formula  symmetry  case  measured  method  remark  result
Na4ScO2F3  R-3m  -  -  diffusion Monte Carlo on cohesion (with LDA's fixed nodes, against r2SCAN)  -  cohesive energy correction ΔE_coh from diffusion quantum Monte Carlo -0.02 eV/atom
FeCo2Be  P4/mmm  -  -  r²SCAN  -  formation energy from the elements -0.2 eV/atom
ordered ScIn0.5Ga0.5O3  Cm  uniaxial [010] strain of -1.5%  -  r²SCAN  -  theoretical smallest direct gap 3.962 eV
wurtzite ZnO  -  8 GPa  ZnO (P63mc) at ambient pressure: thermal conductivity 54 W/(m K) (single crystal, along c, 300 K)  GGA-PBEsol  doubtful  lattice thermal conductivity κL along c at room temperature 47.98 W/mK; isotopically pure lattice thermal conductivity κ_pure at room temperature, averaged over x, y and z 45.84 W/mK
ordered Ta0.5Nb0.5C  R-3m  -  -  r²SCAN  -  energy width of the hyperbolic regime 0.00 eV; chroma √(a*² + b*²) 21; L* 75; a* (CIE 1976 L*a*b*) 5; b* 20; minimum plasma frequency over polarization directions 6.83 eV
rock-salt NbC  Fm-3m  -  a = 4.5 Å (fcc), density 7.8 g/cm³ (fcc, pyrolytic deposit)  GGA-PBEsol  -  a 4.447 angstrom; density 7.926 g/cm^3; mean nearest-neighbour distance 2.223 angstrom; mean separation ⟨d⟩ between niobium and its 6 closest neighbors 2.223 angstrom
KW2P3  P63/mmc  -  -  GGA-PBE  -  formation energy from the elements -0.4 eV/atom
LuZrHgGa2  Pmc21  -  -  GGA-PBE  -  density 9.84 g/cm^3; ΔE vs. competing phases 55 meV per atom; cohesion energy 3.64 eV/atom; density of states at the Fermi level 0.55 per eV per atom
perovskite MnVO3  -  -  -  r2SCAN+U  -  density 5.11 g/cm^3; ΔE vs. competing phases 57 meV per atom
Sn2SO3  R-3m  -  -  GGA-PBEsol  -  theoretical bandgap 1.8 eV
NbMoS2Se2  P-6m2  neutral S_{Se}, 24-site supercell  -  GFN1-xTB (tight binding)  -  D(E) averaged from about 0.4 eV below to about 0.4 eV above EF 0.571 states/eV per atom
FeRuAl2  I4/mmm  -  -  r²SCAN  -  density 6.83 g/cm^3; cohesion energy 5.01 eV/atom; density of states at the Fermi level 0.527 per eV per atom